Simulation summary

## BaB2S4 (Cccm)
r2SCAN results
principal component of the electric field gradient at the barium site: 9.75 ×10²¹ V/m²
EFG asymmetry parameter η at the Ba site: 0.02
absolute value of eQV_zz/h at the barium nucleus: 55.7 MHz
highest Ba NQR frequency: 27.8 MHz
principal component of the electric field gradient at the boron site: -0.121 ×10²¹ V/m²
EFG asymmetry parameter η at the B site: 0.11

## monoclinic La6Ge2N (P21/c)
r2SCAN results
principal component of the electric field gradient at the germanium site: -4.71 ×10²¹ V/m²
EFG asymmetry parameter η at the Ge site: 0.84
absolute value of eQV_zz/h at the germanium nucleus: 22.3 MHz
highest Ge NQR frequency: 3.50 MHz
principal component of the electric field gradient at the nitrogen site: 0.47 ×10²¹ V/m²
EFG asymmetry parameter η at the N site: 0.61

## rhombohedral TlScIn2Cl6 (R-3)
r2SCAN+rVV10 results
principal component of the electric field gradient at the thallium site: 7.51 ×10²¹ V/m²
EFG asymmetry parameter η at the Tl site: 0.00
principal component of the electric field gradient at the scandium site: -0.21 ×10²¹ V/m²
EFG asymmetry parameter η at the Sc site: 0.00
absolute value of eQV_zz/h at the scandium nucleus: 1.09 MHz
highest Sc NQR frequency: 0.234 MHz

## ZnScMo3O8 (Cc)
r2SCAN+U results
principal component of the electric field gradient at the zinc site: -0.75 ×10²¹ V/m²
EFG asymmetry parameter η at the Zn site: 0.81
absolute value of eQV_zz/h at the zinc nucleus: 2.21 MHz
highest Zn NQR frequency: 0.603 MHz
principal component of the electric field gradient at the scandium site: -1.26 ×10²¹ V/m²
EFG asymmetry parameter η at the Sc site: 0.94

## Rb4SnSiS6 (Cm)
r2SCAN+rVV10 results
principal component of the electric field gradient at the tin site: -13.8 ×10²¹ V/m²
EFG asymmetry parameter η at the Sn site: 0.91
principal component of the electric field gradient at the silicon site: -3.71 ×10²¹ V/m²
EFG asymmetry parameter η at the Si site: 0.74

## tetragonal CrNi2Pt9 (P4/mmm)
r2SCAN results
principal component of the electric field gradient at the chromium site: 0.16 ×10²¹ V/m²
EFG asymmetry parameter η at the Cr site: 0.00
absolute value of eQV_zz/h at the chromium nucleus: 0.591 MHz
highest Cr NQR frequency: 0.296 MHz

## Ba3SrIn (C2/m)
r2SCAN results
principal component of the electric field gradient at the strontium site: -1.68 ×10²¹ V/m²
EFG asymmetry parameter η at the Sr site: 0.58
absolute value of eQV_zz/h at the strontium nucleus: 12.4 MHz
highest Sr NQR frequency: 2.00 MHz
principal component of the electric field gradient at the indium site: 4.39 ×10²¹ V/m²
EFG asymmetry parameter η at the In site: 0.52

## Sr2AuGe2Si (Fmmm)
r2SCAN results
principal component of the electric field gradient at the germanium site: 5.28 ×10²¹ V/m²
absolute value of eQV_zz/h at the germanium nucleus: 25.0 MHz
highest Ge NQR frequency: 4.05 MHz
principal component of the electric field gradient at the silicon site: 2.15 ×10²¹ V/m²
EFG asymmetry parameter η at the Si site: 0.39

## trigonal CdZnTe2 (P3m1)
r2SCAN+rVV10 results
principal component of the electric field gradient at the cadmium site: -0.68 ×10²¹ V/m²
EFG asymmetry parameter η at the Cd site: 0.00
principal component of the electric field gradient at the zinc site: -0.43 ×10²¹ V/m²
EFG asymmetry parameter η at the Zn site: 0.00
absolute value of eQV_zz/h at the zinc nucleus: 1.26 MHz
highest Zn NQR frequency: 0.379 MHz

## PdAgAu2 (P4/mmm)
r2SCAN results
principal component of the electric field gradient at the silver site: -2.48 ×10²¹ V/m²
EFG asymmetry parameter η at the Ag site: 0.00

## orthorhombic RbKFe4S6 (Amm2)
r2SCAN results
principal component of the electric field gradient at the rubidium site: 0.89 ×10²¹ V/m²
EFG asymmetry parameter η at the Rb site: 0.13
absolute value of eQV_zz/h at the rubidium nucleus: 2.86 MHz
highest Rb NQR frequency: 1.43 MHz
principal component of the electric field gradient at the potassium site: 0.40 ×10²¹ V/m²
EFG asymmetry parameter η at the K site: 0.07

## Sr12Ag6In (Im-3)
r2SCAN results
principal component of the electric field gradient at the strontium site: 2.32 ×10²¹ V/m²
EFG asymmetry parameter η at the Sr site: 0.93
absolute value of eQV_zz/h at the strontium nucleus: 17.1 MHz
highest Sr NQR frequency: 2.64 MHz
principal component of the electric field gradient at the silver site: 7.03 ×10²¹ V/m²
EFG asymmetry parameter η at the Ag site: 0.19

## orthorhombic KSc(SeO3)2 (Pnma)
r2SCAN results
principal component of the electric field gradient at the potassium site: 1.85 ×10²¹ V/m²
EFG asymmetry parameter η at the K site: 0.05
absolute value of eQV_zz/h at the potassium nucleus: 2.70 MHz
highest K NQR frequency: 1.35 MHz
principal component of the electric field gradient at the scandium site: 0.77 ×10²¹ V/m²
EFG asymmetry parameter η at the Sc site: 0.80

## monoclinic Fe2SeS3 (Pm)
r2SCAN results
principal component of the electric field gradient at the selenium site: 35.0 ×10²¹ V/m²
EFG asymmetry parameter η at the Se site: 0.24

## monoclinic MgAg2Zn3 (C2/m)
r2SCAN results
principal component of the electric field gradient at the magnesium site: 0.47 ×10²¹ V/m²
EFG asymmetry parameter η at the Mg site: 0.48
absolute value of eQV_zz/h at the magnesium nucleus: 2.25 MHz
highest Mg NQR frequency: 0.649 MHz

## CuAg2Zn (Imm2)
r2SCAN results
principal component of the electric field gradient at the copper site: 1.23 ×10²¹ V/m²
EFG asymmetry parameter η at the Cu site: 0.14
absolute value of eQV_zz/h at the copper nucleus: 6.53 MHz
highest Cu NQR frequency: 3.28 MHz
principal component of the electric field gradient at the zinc site: 0.81 ×10²¹ V/m²
EFG asymmetry parameter η at the Zn site: 0.22

## hexagonal Ti6FeSb2 (P-62m)
r2SCAN results
principal component of the electric field gradient at the iron site: 7.91 ×10²¹ V/m²
EFG asymmetry parameter η at the Fe site: 0.00
principal component of the electric field gradient at the antimony site: 6.34 ×10²¹ V/m²
EFG asymmetry parameter η at the Sb site: 0.00
absolute value of eQV_zz/h at the antimony nucleus: 83.2 MHz
highest Sb NQR frequency: 25.0 MHz

## monoclinic LiAg2ScF6 (P21/c)
r2SCAN results
principal component of the electric field gradient at the lithium site: 0.009 ×10²¹ V/m²
EFG asymmetry parameter η at the Li site: 0.77
absolute value of eQV_zz/h at the lithium nucleus: 0.0090 MHz
highest Li NQR frequency: 0.005 MHz
principal component of the electric field gradient at the silver site: -2.93 ×10²¹ V/m²
EFG asymmetry parameter η at the Ag site: 0.60

## orthorhombic La2Pd3Ge5 (Ibam)
r2SCAN results
principal component of the electric field gradient at the lanthanum site: -3.06 ×10²¹ V/m²
EFG asymmetry parameter η at the La site: 0.15
absolute value of eQV_zz/h at the lanthanum nucleus: 15.2 MHz
highest La NQR frequency: 3.26 MHz

## Ti2CoZn2 (I4/mmm)
r2SCAN results
principal component of the electric field gradient at the titanium site: 0.58 ×10²¹ V/m²
EFG asymmetry parameter η at the Ti site: 0.21
absolute value of eQV_zz/h at the titanium nucleus: 3.45 MHz
highest Ti NQR frequency: 0.737 MHz
principal component of the electric field gradient at the cobalt site: -2.51 ×10²¹ V/m²
EFG asymmetry parameter η at the Co site: 0.92

## orthorhombic TiNbMo4 (Cmmm)
r2SCAN results
principal component of the electric field gradient at the titanium site: 0.58 ×10²¹ V/m²
EFG asymmetry parameter η at the Ti site: 0.67
absolute value of eQV_zz/h at the titanium nucleus: 3.47 MHz
highest Ti NQR frequency: 0.709 MHz
principal component of the electric field gradient at the niobium site: -0.53 ×10²¹ V/m²
EFG asymmetry parameter η at the Nb site: 0.72

## rhombohedral K2BaMo2O8 (R-3m)
r2SCAN results
principal component of the electric field gradient at the potassium site: -2.55 ×10²¹ V/m²
EFG asymmetry parameter η at the K site: 0.00
absolute value of eQV_zz/h at the potassium nucleus: 3.72 MHz
highest K NQR frequency: 1.86 MHz
principal component of the electric field gradient at the barium site: -21.4 ×10²¹ V/m²
EFG asymmetry parameter η at the Ba site: 0.00

## triclinic C10H22Cl6Ga2Se2 (P-1)
r2SCAN+rVV10 results
principal component of the electric field gradient at the gallium site: 3.14 ×10²¹ V/m²
EFG asymmetry parameter η at the Ga site: 0.65
absolute value of eQV_zz/h at the gallium nucleus: 13.0 MHz
highest Ga NQR frequency: 6.92 MHz
principal component of the electric field gradient at the selenium site: -31.0 ×10²¹ V/m²
EFG asymmetry parameter η at the Se site: 0.71

## cubic Ba2MnIrO6 (Fm-3m)
r2SCAN+U results
principal component of the electric field gradient at the barium site: 0.00 ×10²¹ V/m²
principal component of the electric field gradient at the manganese site: 0.00 ×10²¹ V/m²
principal component of the electric field gradient at the iridium site: 0.00 ×10²¹ V/m²
principal component of the electric field gradient at the oxygen site: 8.88 ×10²¹ V/m²
EFG asymmetry parameter η at the O site: 0.00
absolute value of eQV_zz/h at the oxygen nucleus: 5.50 MHz